Ba<sub>4</sub>Hf<sub>3</sub>PbO<sub>12</sub> in No. 123 was studied in DFT-r2SCAN, where its V/N equals 14.8 A^3/atom. Pb<sub>3</sub>Ga<sub>3</sub>SbSi<sub>2</sub>O<sub>14</sub> in No. 150 was studied in DFT-r2SCAN, where its m<sub>h</sub> (∥ ab) equals 2.0 m0 and its hole mass parallel to the c-axis equals 1.8 m0. Ni<sub>4</sub>PdPt in No. 47 was studied in DFT-r2SCAN, where its μ_0M_s equals 0.63 T and its degree of spin polarisation at the Fermi energy equals -75 %. Within r²SCAN with HSE06 band edges, Sc on Al's site in ScAl7N8 in Cm (site 2a at 0.09 0 0.67, in the growth that favours it most) is found to have an E<sub>f</sub>(q = 0, E<sub>F</sub> = E<sub>VBM</sub>) of 0.99 eV, an E<sub>f</sub>(q = -1, E<sub>F</sub> = E<sub>VBM</sub>) of 6.42 eV and an E<sub>f</sub>(q = -2, E<sub>F</sub> = E<sub>VBM</sub>) of 12.17 eV. A (001) slab of FeB<sub>2</sub>O<sub>4</sub> in No. 2 (O termination above B) was studied in r²SCAN+U, where its E − E<sub>VBM</sub> of occupied surface states equals 0.19 eV, its depth of empty surface states below the conduction band minimum equals 0.27 eV and its direction-averaged surface stress (tensile positive) equals 0.0 N/m. Within r²SCAN+rVV10, hexagonal NbN(10-10) grown on In<sub>4</sub>Se<sub>3</sub>(010) (remark: this method failed a lab check: work of separation) is found to have a work of separation of 0.31 J/m2. olivine-type Lu<sub>2</sub>ZnS<sub>4</sub> was studied in DFT-r2SCAN, where its energy above the convex hull equals 12 meV per atom, its cohesive energy per atom equals 5.06 eV/atom and its density equals 5.68 g/cm3. Tl3Dy3PaS8 in R-3m was studied in r²SCAN+rVV10, where its Pa site magnetic moment without 4f moments equals 0.89 μ_B. Within DFT-r2SCAN, Tm<sub>4</sub>S<sub>3</sub> in No. 221 (remark: 4f moments left out) is found to have a net magnetization of 0.00 μ_B/atom. Within DFT-r2SCAN, YHg3 in P63/mmc is found to have a phonon energy at which the cumulative resistivity at 77 K reaches 50% of its total of 5.9 meV. I4/mcm TiSb2(110) on I41/amd ScPO4(110) was studied in r²SCAN+rVV10 (remark: this method failed a lab check: work of separation), where its work of separation equals 1.01 J/m2. C<sub>6</sub>H<sub>16</sub>GaNO in No. 4 was studied in r²SCAN+rVV10, where its VB1–VB2 splitting equals 0.00 eV. Within DFT-r2SCAN, Ag<sub>7</sub>Se in No. 225 is found to have a plasma energy ħω_p of 5.04 eV, a Fermi-surface rms average of v<sub>F</sub> of 9.00 ×10⁵ m/s and a ρ·λ of 18.1 ×10⁻¹⁶ Ω m². Y<sub>2</sub>Mo<sub>3</sub>O<sub>12</sub> in No. 32 (at 300 K) was studied in DFT-r2SCAN, where its ρc_v equals 1.86 MJ/(m³ K). Cs<sub>3</sub>BiF<sub>8</sub> in No. 186 was studied in DFT-r2SCAN, where its magnitude of C<sub>Q</sub>(Bi) equals 53.2 MHz and its highest pure quadrupole resonance frequency of bismuth equals 8.86 MHz. Zr<sub>4</sub>BN<sub>2</sub> in No. 63 was studied in DFT-r2SCAN, where its elastic tensor component C<sub>44</sub> equals 110 GPa, its elastic tensor component C<sub>55</sub> equals 114 GPa and its elastic tensor component C<sub>66</sub> equals 147 GPa. TiNiAl in No. 38 was studied in DFT-r2SCAN, where its DOS at the Fermi level equals 0.65 per eV per atom. vacancy-ordered double perovskite Cs<sub>2</sub>SnI<sub>6</sub> (on the r2SCAN+rVV10 structure) was studied in HSE06 with spin-orbit coupling, where its computed VBM–CBM gap equals 0.63 eV. PbSbSe2I in C2/m was studied in DFT-HSE06, where its enthalpy of formation equals -0.47 eV/atom. The (110) surface of pyrochlore Lu2Ti2O7 in Fd-3m (ending in half a plane of LuTi over 2 O, from the bulk band edges) was studied in DFT-HSE06, where its surface electron affinity equals 2.76 eV. Within DFT-r2SCAN, the (110) surface of Y2Ru2O7 in Fd-3m (ending in half a plane of O over half a plane of YRu, half a plane of O and YRuO3) is found to have a surface relaxation Δz of the outer O atoms (relative to the slab center, outward positive) of -0.13 Å. Within DFT-r2SCAN, Na2PtO2 in Immm (at 600 K) is found to have a median phonon group velocity (heat-carrying modes, minimum-κ direction) of 1.7 km/s and a median phonon lifetime (heat-carrying modes, minimum-κ direction) of 9.2 ps. Ni<sub>2</sub>CrTi<sub>3</sub>(PO<sub>4</sub>)<sub>6</sub> in No. 146 was studied in r²SCAN+U, where its E<sub>VBM</sub> − E<sub>VBM</sub>(opposite spin) equals 2.00 eV and its energy of the other spin channel's band edge above the conduction band minimum equals 0.19 eV. Within DFT-HSE06, GdFeO3-type SrRuO<sub>3</sub> is found to have an enthalpy of formation of -1.86 eV/atom.